{"formula": "triclinic ordered GeSe₀.₈₇₅S₀.₁₂₅", "sg": "P-1, no. 2", "case": "gallium substitutional on germanium, 2i Wyckoff site with reduced coordinates (0.35, 0.46, 0.12)", "xc": "DFT-HSE06", "remark": "further charges may be stable", "trap level Et − Ev (−1/+1) [eV]": 0.50, "trap depth Ec − Et (−1/+1) [eV]": 0.93}
{"formula": "rhombohedral SrPdPtSn", "sg": "R3m, no. 160", "xc": "DFT-r2SCAN", "interband ε2 at 0.5 eV": 32, "interband ε2 at 0.75 eV": 12, "interband ε2 at 1 eV": 6.1, "interband ε2 at 1.25 eV": 4.2, "interband ε2 at 1.5 eV": 7.2, "interband ε2 at 2 eV": 6.7}
{"formula": "RbUBS4", "sg": "P21/m", "xc": "r²SCAN shifted to the HSE06 gap", "computed absorption onset relative to the band gap [eV]": 0.06, "direct-transition absorption onset at α = 10 × 10⁴ cm⁻¹ [eV]": 3.36, "direct absorption coefficient at 589 nm [per μm]": 0.53, "ideal solar cell efficiency for a 0.5 μm thick absorber with direct absorption only [%]": 18.3}
{"formula": "rhombohedral Na₂BaMnF₆", "sg": "R3, no. 146", "xc": "r²SCAN+U", "electron density-of-states effective mass [m_0]": 0.35, "CB effective density of states at room temperature [cm⁻³]": 5.1e+18, "energy separation to the next conduction band of the same spin [eV]": 2.59, "absolute energy difference between the majority- and minority-spin conduction band edges [eV]": 0.41, "valence-band density-of-states effective mass [m_0]": 23, "Nv at room temperature [cm⁻³]": 2.7e+21}
{"formula": "tetragonal strontium zirconate", "sg": "I4/mcm, no. 140", "case": "conduction-band electrons", "xc": "r²SCAN+SOC", "thermoelectric power at 600 K and a carrier density of 1e+18 cm⁻³ [μV K⁻¹]": -649, "thermoelectric power at 600 K and a carrier density of 1e+19 cm⁻³ [μV K⁻¹]": -452, "thermoelectric power at 600 K and a carrier density of 1e+20 cm⁻³ [μV K⁻¹]": -260, "thermoelectric power at 600 K and a carrier density of 1e+21 cm⁻³ [μV K⁻¹]": -104}
{"formula": "chalcopyrite copper gallium sulfide", "case": "nitrogen substitutional on sulfur, in the growth limit that most favours this defect", "xc": "r²SCAN with HSE06 band edges", "remark": "further charges may be stable", "energy of defect formation with the Fermi level at the gap centre [eV]": 1.58}
{"formula": "tetragonal Sc₂RuAg₂", "sg": "I4/mmm, no. 139", "xc": "DFT-r2SCAN", "modulus of the ruthenium nuclear quadrupole coupling e²Qq/h [MHz]": 18.3, "highest zero-field quadrupole resonance frequency of the Ru nuclei [MHz]": 5.49, "silver electric field gradient (Vzz) [×10²¹ V/m²]": -4.46, "Ag quadrupolar asymmetry parameter ηQ": 0.00}
{"formula": "monoclinic Zr₂VNi₄As₄", "sg": "Pm, no. 6", "xc": "DFT-r2SCAN", "PDOS(EF) of zirconium 4d orbitals per eV per atom of Zr": 0.36, "PDOS(EF) of vanadium 3d orbitals per eV per atom of V": 1.03, "PDOS(EF) of nickel 3d orbitals per eV per atom of Ni": 0.36, "PDOS(EF) of arsenic 4s orbitals per eV per atom of As": 0.010, "PDOS(EF) of arsenic 4p orbitals per eV per atom of As": 0.13}